First-principles data

Crystal  Symmetry  Functional  TDDFT principal electron energy-loss peak position [eV]
monoclinic GdAsP4  No. 11  time-dependent LDA  17.7